Q: What does r²SCAN give for orthorhombic Ti-Ta-Ru compound Ti₆TaRu₅ in Immm, orthorhombic?
A: The theoretical energy gap is 0.00 eV.

Task: estimate the r²SCAN result for orthorhombic strontium magnesium germanide SrMgGe in Pnma, orthorhombic.
Answer: phonon contribution to the Helmholtz free energy (T = 50 K) 27 meV/atom, phonon contribution to the Helmholtz free energy (T = 100 K) 23 meV/atom, phonon contribution to the Helmholtz free energy (T = 200 K) 2 meV/atom, phonon contribution to the Helmholtz free energy (T = 298 K) -31 meV/atom, phonon contribution to the Helmholtz free energy (T = 600 K) -173 meV/atom and phonon contribution to the Helmholtz free energy (T = 1000 K) -422 meV/atom

Q: What does r2SCAN+rVV10 with HSE06 band edges give for antisite In on the P sublattice in monoclinic barium indium phosphide Ba₃In₂P₄ in C2/c, monoclinic (Wyck. 8f, x/a = 0.12, y/b = 0.33, z/c = 0.03) (remark: further charges may be stable)?
A: The (+2/+4) charge transition level above the VBM is 0.07 eV, the (+2/+4) charge transition level below the CBM is 1.75 eV, the (+1/+2) charge transition level above the VBM is 0.13 eV, the (+1/+2) charge transition level below the CBM is 1.69 eV, the (0/+1) charge transition level above the VBM is 0.46 eV and the (0/+1) charge transition level below the CBM is 1.36 eV.

Q: What does r²SCAN give for Au4Ge4Bi3Sb in P3m1?
A: The ΔEf is 0.12 eV atom⁻¹.

Task: estimate the r2SCAN+rVV10 result for AcUHfS6 in P-31c.
Answer: electric field gradient Vzz at Ac -0.104 ×10²¹ V/m², η of the EFG at Ac 0.24, electric field gradient Vzz at Hf -4.69 ×10²¹ V/m², η of the EFG at Hf 0.00, absolute value of the nuclear quadrupole coupling constant of hafnium 382 MHz and maximum hafnium nuclear quadrupole resonance (NQR) frequency 81.9 MHz

Task: estimate the r2SCAN+rVV10 result for monoclinic barium tin telluride Ba₂SnTe₅ in Cm, monoclinic.
Answer: theoretical energy gap 0.00 eV

Q: What does r²SCAN give for monoclinic LiCrGe₂O₆(010) surface in C2/c, monoclinic (slab thickness = 8.5 Å)?
A: The maximum spin magnetic moment on a single atom is 2.541 Bohr magnetons.

Q: What does r²SCAN give for hexagonal europium zinc germanide EuZnGe in P6₃/mmc, hexagonal?
A: The elastic modulus c11 is 143 GPa, the elastic modulus c12 is 27.1 GPa, the elastic modulus c13 is 30.5 GPa, the elastic modulus c33 is 68.5 GPa and the elastic modulus c44 is 42.5 GPa.

Q: What does r²SCAN give for monoclinic Ba-La-Au compound BaLa₃Au₄ in Pm, monoclinic?
A: The Im ε_inter at ħω = 0.5 eV is 66, the Im ε_inter at ħω = 0.75 eV is 45, the Im ε_inter at ħω = 1 eV is 39, the Im ε_inter at ħω = 1.25 eV is 30, the Im ε_inter at ħω = 1.5 eV is 21 and the Im ε_inter at ħω = 2 eV is 11.

Task: estimate the r2SCAN+rVV10 with HSE06 band edges result for a H interstitial in tetragonal ordered Mg₀.₂₅Cd₀.₇₅Te in I4̄2m, tetragonal.
Answer: (-1/+1) charge transition level above the VBM 1.14 eV and (-1/+1) charge transition level below the CBM 0.87 eV

Task: estimate the r²SCAN result for rhombohedral Y-Zr-Co compound YZr₂Co₉ in R3m, rhombohedral.
Answer: magnetisation μ0M 0.80 T and spin polarisation at the Fermi level -52 %

Q: What does r²SCAN give for trigonal thorium silver phosphide ThAg₂P₂ in P3̄m1, trigonal?
A: The root-mean-square displacement of Th along one axis at 298 K is 0.073 Å, the root-mean-square displacement of Ag along one axis at 298 K is 0.112 Å and the root-mean-square displacement of P along one axis at 298 K is 0.080 Å.

Task: estimate the r²SCAN result for orthorhombic V-Mo-Cr compound V₄MoCr₃ in Pmmm, orthorhombic.
Answer: absorption cross section per unit volume of a small sphere in water from 400 to 700 nm 8.1 μm²/μm³ and absorption cross section per unit volume of a small sphere in water from 700 to 1350 nm 5.4 μm²/μm³

In the lab, unstrained FePd3 (Cu3Au type, Pm-3m) shows a saturation moment per atom of 1.1 μB (atomically ordered, low temperature).
Task: estimate the HISS result for L12 FePd₃ (-0.8% uniaxial deformation along [110]) (remark: doubtful: the run may have ended in a false, metastable or unconverged electronic or spin state).
Answer: magnetic moment 1.16 μB/atom

Q: What does GGA-PBEsol give for hexagonal tungsten nitride W₃N in P6₃22, hexagonal (pressurized to 3 GPa)?
A: The average volume per atom is 13.0 Å³ per atom.

Q: What does r²SCAN give for orthorhombic Gd-Rh-Au compound Gd₂RhAu in Amm2, orthorhombic?
A: The density of states at the Fermi level with spin-orbit coupling is 0.63 per eV per atom.

Q: What does r²SCAN give for tetragonal ordered YMg₀.₇₅Zn₀.₂₅ in P4/mmm, tetragonal?
A: The unscreened plasma frequency is 3.04 eV, the √⟨v_F²⟩ is 3.40 ×10⁵ m/s, the ρ0 × λ is 20.3 ×10⁻¹⁶ Ω m², the ħω_p,min is 3.02 eV, the Drude plasma energy (maximum over directions) is 3.08 eV and the ρ × λ (best axis) is 19.8 ×10⁻¹⁶ Ω m².

Task: estimate the r2SCAN+rVV10 result for a film of P6₃/mmc dihafnium sulfide (0001) on Cmc2₁ Mg₂PN₃(100) (remark: this method failed a lab check: work of separation).
Answer: interfacial work of separation 1.92 J/m^2

Q: What does r²SCAN give for orthorhombic Cu₂CdSiTe₂S₂ in Fmm2, orthorhombic?
A: The ΔEf is -0.38 eV atom⁻¹.

Q: What does HSE06 give for a S-site vacancy in tetragonal copper magnesium indium sulfide CuMg₂InS₄ in I4̄2m, tetragonal?
A: The (0/+2) charge transition level above the VBM is 0.70 eV, the (0/+2) charge transition level below the CBM is 1.70 eV, the (-2/0) charge transition level above the VBM is 2.39 eV and the (-2/0) charge transition level below the CBM is 0.01 eV.

Task: estimate the r²SCAN result for tetragonal Y-Ga compound YGa₂ in I4₁/amd, tetragonal.
Answer: unscreened plasma frequency 4.75 eV, √⟨v_F²⟩ 6.53 ×10⁵ m/s, ρ0 × λ 14.8 ×10⁻¹⁶ Ω m², ħω_p,min 4.64 eV, Drude plasma energy (maximum over directions) 4.81 eV and ρ × λ (best axis) 14.7 ×10⁻¹⁶ Ω m²

Task: estimate the r²SCAN result for hexagonal gold rhenium nitride AuReN₂ in P6₃/mmc, hexagonal.
Answer: magnetic moment 0.00 μB/atom

Q: What does r²SCAN give for rhombohedral manganese tungsten nitride MnWN₂ in R3m, rhombohedral?
A: The largest atomic magnetic moment is 3.49 Bohr magnetons, the magnetisation μ0M is 0.00 T and the E(lowest non-FM order) − E(FM) is -357 meV per magnetic atom.

Q: What does r²SCAN give for Si on Ga's site next to Si on Ga's site in zinc-blende GaP in F-43m?
A: The lowest energy found at a separation of 5.45 Å relative to the nearest-neighbor pair (charge state +2) is -0.14 eV.